Within r2SCAN+rVV10, the (0 0 1) facet of SbAsTe3 in C2/m (top layer As, then Te) is found to have a displacement of surface arsenic atoms away from the middle of the slab of -0.23 Å.

Within r²SCAN, the (0001) surface of Mg5Pd2 in P63/mmc (ending in half a plane of Mg over 3 Mg) is found to have a displacement of surface magnesium atoms away from the middle of the slab of -0.12 Å.

Within r²SCAN, the (10-10) facet of ThCoGa in P-62m (top layer Th, then Co) is found to have a displacement of surface thorium atoms away from the middle of the slab of -0.23 Å.

Within r²SCAN, the (1 0 3) facet of CaRu2Ge2 in I4/mmm (top layer Ru, then Ge) is found to have a displacement of surface ruthenium atoms away from the middle of the slab of -0.09 Å.

Within r²SCAN, the (1 0 0) facet of YAg3P2S8 in C2/c (top layer S, then Ag, S and S) is found to have a displacement of surface sulfur atoms away from the middle of the slab of 0.03 Å.

Within r²SCAN, the (1 0 0) facet of PrOs4B4 in P4_2/n (top layer B, then B and Os) is found to have a displacement of surface boron atoms away from the middle of the slab of -0.34 Å.

The (0 0 1) facet of CuAs2 in P2_1/c (top layer CuAs, then As) was studied in r²SCAN, where its displacement of surface arsenic atoms away from the middle of the slab equals 0.12 Å and its displacement of surface copper atoms away from the middle of the slab equals -0.84 Å.

Within r²SCAN, the (1 0 0) facet of ErNiB4 in Pbam (top layer B, then B, ErNiB, B, B, ErNiB, B, B, B and B) is found to have a displacement of surface boron atoms away from the middle of the slab of -0.28 Å.

Within r²SCAN, the (1 1 0) facet of calcium dicarbide in I4/mmm (top layer CaC2, then CaC2) is found to have a displacement of surface carbon atoms away from the middle of the slab of 0.03 Å and a displacement of surface calcium atoms away from the middle of the slab of -0.07 Å.

Within r²SCAN, the (1 0 -1) facet of monoclinic Nb12WO33 (top layer O, then a half-occupied layer of Nb, a half-occupied layer of O, O (out of 3 O), a half-occupied layer of Nb, 2 O (out of 3 O), a half-occupied layer of O, a half-occupied layer of Nb and O) is found to have a displacement of surface oxygen atoms away from the middle of the slab of 0.23 Å.

Within r²SCAN, the (1 1 0) facet of rock-salt indium(II) selenide (top layer a half-occupied layer of InSe, then InSe) is found to have a displacement of surface indium atoms away from the middle of the slab of -0.24 Å and a displacement of surface selenium atoms away from the middle of the slab of -0.03 Å.

The (1 1 1) facet of UP2S7 in Fddd (top layer a half-occupied layer of S, then a half-occupied layer of S and S) was studied in r2SCAN+rVV10, where its displacement of surface sulfur atoms away from the middle of the slab equals -0.22 Å.

The (1 0 0) facet of SrCuV2O7 in Pnma (top layer Sr, then 2 O) was studied in r²SCAN, where its displacement of surface strontium atoms away from the middle of the slab equals -0.37 Å.

Within r²SCAN, the (001) surface of Ce2WC2 in P42/mnm (ending in 2 Ce over C) is found to have a displacement of surface cerium atoms away from the middle of the slab of 0.09 Å.

Within r²SCAN, the (1 0 0) facet of lautite (CuAsS) (top layer CuS, then As) is found to have a displacement of surface sulfur atoms away from the middle of the slab of 0.05 Å and a displacement of surface copper atoms away from the middle of the slab of -0.42 Å.

Within r2SCAN+rVV10, the (1 0 -2) facet of BiAsTe3 in P2_1/m (top layer Te, then BiTe, As and Te) is found to have a displacement of surface tellurium atoms away from the middle of the slab of 0.21 Å.

Within r²SCAN, the (001) surface of FeGa2Se4 in I-4 (ending in half a plane of Ga over 2 Se) is found to have a displacement of surface gallium atoms away from the middle of the slab of 0.17 Å.

Within r²SCAN, the (0 0 1) facet of Ba3In2O5Cl2 in I4/mmm (top layer Cl, then Ba) is found to have a displacement of surface chlorine atoms away from the middle of the slab of 0.00 Å.

Within r²SCAN, the (2 0 -1) facet of Sr2RhF8 in C2/m (top layer F, then F and Sr) is found to have a displacement of surface fluorine atoms away from the middle of the slab of 0.10 Å.

Within r2SCAN+rVV10, the (0 0 1) facet of calcium borohydride diammoniate in Pbcn (top layer H, then H and N) is found to have a displacement of surface hydrogen atoms away from the middle of the slab of 0.13 Å.

Within r²SCAN, the (1 0 1) facet of dibarium silicide in Pnma (top layer BaSi, then Ba) is found to have a displacement of surface barium atoms away from the middle of the slab of 0.27 Å and a displacement of surface silicon atoms away from the middle of the slab of -0.40 Å.

The (010) surface of TiCuIn in Cmcm (ending in TiIn over Cu) was studied in r²SCAN, where its displacement of surface indium atoms away from the middle of the slab equals 0.16 Å and its displacement of surface titanium atoms away from the middle of the slab equals -0.10 Å.

Within r2SCAN+rVV10, the (0 0 1) facet of germanium(II) fluoride in P2_12_12_1 (top layer F, then Ge) is found to have a displacement of surface fluorine atoms away from the middle of the slab of -0.44 Å.

The (2 0 -1) facet of Ca2Fe2Ge2C in C2/m (top layer Ge, then Fe) was studied in r²SCAN, where its displacement of surface germanium atoms away from the middle of the slab equals 0.04 Å.